DFT results

At the r²SCAN level, Nb2Ir2Au (P4/mbm) shows an interband ε2 (0.5 eV) of 72, an interband ε2 (0.75 eV) of 50, an interband ε2 (1 eV) of 32, an interband ε2 (1.25 eV) of 24, an interband ε2 (1.5 eV) of 21 and an interband ε2 (2 eV) of 23. At the r²SCAN level, Mg6PtAu5 (Immm) shows an interband ε2 (0.5 eV) of 32, an interband ε2 (0.75 eV) of 21, an interband ε2 (1 eV) of 22, an interband ε2 (1.25 eV) of 27, an interband ε2 (1.5 eV) of 32 and an interband ε2 (2 eV) of 12. At the r²SCAN level, Ti2Pd2Zn intermetallic (P4/mbm) shows an interband ε2 (3 eV) of 8.8 and an interband ε2 (5 eV) of 13. At the r²SCAN level, dysprosium nickel germanide (DyNi2Ge2) (I4/mmm) shows an interband ε2 (3 eV) of 9.6 and an interband ε2 (5 eV) of 9.4. According to r²SCAN, V3Pd4 (P6/mmm) has an interband ε2 (3 eV) of 22 and an interband ε2 (5 eV) of 8.2. According to r²SCAN, TaNbMn intermetallic (I4mm) has an interband ε2 (0.5 eV) of 44, an interband ε2 (0.75 eV) of 36, an interband ε2 (1 eV) of 25, an interband ε2 (1.25 eV) of 28, an interband ε2 (1.5 eV) of 34 and an interband ε2 (2 eV) of 39. At the r²SCAN level, La2PdCuZn4 (Amm2) shows an interband ε2 (3 eV) of 12 and an interband ε2 (5 eV) of 6.9. According to r²SCAN, LaY2SnN (P4/mmm) has an interband ε2 (3 eV) of 13 and an interband ε2 (5 eV) of 8.0. According to r²SCAN, Y3HfAl8 (P3m1) has an interband ε2 (0.5 eV) of 73, an interband ε2 (0.75 eV) of 41, an interband ε2 (1 eV) of 38, an interband ε2 (1.25 eV) of 29, an interband ε2 (1.5 eV) of 24 and an interband ε2 (2 eV) of 28. According to r²SCAN, lanthanum palladium platinum arsenide (La2PdPt4As3) (P-4m2) has an interband ε2 (3 eV) of 12 and an interband ε2 (5 eV) of 8.1. At the r²SCAN level, TiTaFeRu (F-43m) shows an interband ε2 (3 eV) of 23 and an interband ε2 (5 eV) of 19. According to r²SCAN, sodium cadmium fluoride (Na3Cd4F12) (Im-3) has an interband ε2 (3 eV) of 0.07 and an interband ε2 (5 eV) of 0.01. At the r²SCAN level, La3PdIn12 intermetallic (P4/mmm) shows an interband ε2 (0.5 eV) of 126, an interband ε2 (0.75 eV) of 66, an interband ε2 (1 eV) of 47, an interband ε2 (1.25 eV) of 47, an interband ε2 (1.5 eV) of 39 and an interband ε2 (2 eV) of 21. At the r²SCAN level, MoAlP (I4mm) shows an interband ε2 (3 eV) of 27 and an interband ε2 (5 eV) of 19. According to r²SCAN, silver gold germanide (Ag2Au3Ge) (P2_1/m) has an interband ε2 (3 eV) of 10 and an interband ε2 (5 eV) of 5.1. According to r²SCAN, Pd4CuZn5 intermetallic (P4/mmm) has an interband ε2 (3 eV) of 7.5 and an interband ε2 (5 eV) of 7.8.